When Rb2Be2O3 (P21/c, No. 14) is calculated with r2SCAN, the mean atomic volume is 17.9 Å3/atom. When silver gallium disulfide (AgGaS2) (I-42d, No. 122) (on the lattice of AgGaSe2) is calculated with PBEsol, the computed E_gap is 0.55 eV. Experiment gives unstrained AgGaS2 (I-42d) a band gap of 2.73 eV (direct).